Simulation summary

GGA-PBEsol gives strontium lanthanum telluride (SrLa₃Te₄) (space group #65) (wavelength: 633, thickness: 10) a mean absorption of a small sphere in water from 400 to 700 nm of 10.9 μm² per μm³, a mean absorption of a small sphere in water from 700 to 1350 nm of 21.1 μm² per μm³ and a mean ε2 of the transitions between bands from 800 to 2500 nm of 3.3.